Calculations on GeSeS (P21/c) with hybrid DFT (HSE06) yield a calculated Eg^dir of 3.07 eV.
Calculations on Au3GaO4 (No. 5) with hybrid DFT (HSE06) yield a calculated Eg^dir of 1.86 eV.
Calculations on YAuTe2 (No. 9) with r²SCAN+rVV10 yield a calculated Eg^dir of 0.71 eV and a calculated band gap including spin-orbit coupling of 0.48 eV.
With hybrid DFT (HSE06), we obtain for C14H22O2 (No. 4) a calculated Eg^dir of 5.51 eV and a calculated band gap including spin-orbit coupling of 5.50 eV.
With hybrid DFT (HSE06), we obtain for Ca2InGaTe5 (No. 36) a calculated Eg^dir of 1.13 eV, a calculated band gap including spin-orbit coupling of 0.86 eV and a calculated spin-orbit-corrected direct band-gap energy of 1.08 eV.
With hybrid DFT (HSE06), we obtain for LiCrGe2O6 (C2/c) a calculated Eg^dir of 4.75 eV.
Calculations on C6H10S (No. 15) with hybrid DFT (HSE06) yield a calculated Eg^dir of 4.80 eV and a calculated band gap including spin-orbit coupling of 4.72 eV.
Calculations on TlFe2Se2 (No. 63) with hybrid DFT (HSE06) yield a calculated Eg^dir of 1.04 eV.
Calculations on MgCdSi2P4 (No. 82) with GW (G0W0@r²SCAN) yield a calculated Eg^dir of 2.31 eV, a quasiparticle residue at the top of the valence band of 0.77, a quasiparticle renormalization factor Z at the CBM of 0.80, a calculated band gap including spin-orbit coupling of 2.30 eV and a calculated spin-orbit-corrected direct band-gap energy of 2.30 eV.
Calculations on Sc2ZrSnO6 (No. 146) with hybrid DFT (HSE06) yield a calculated Eg^dir of 3.31 eV and a calculated band gap including spin-orbit coupling of 3.24 eV.
Calculations on Cs2Li2RhO4 (No. 71) with DFT (r2SCAN) yield a calculated Eg^dir of 0.45 eV.
Calculations on Pb2Nb2O3(SeO3)4 (C2/c) with hybrid DFT (HSE06) yield a calculated Eg^dir of 3.88 eV, a calculated band gap including spin-orbit coupling of 3.82 eV and a calculated spin-orbit-corrected direct band-gap energy of 3.85 eV. As measured, Pb2Nb2O3(SeO3)4 (monoclinic) has a band gap of 3.15 eV.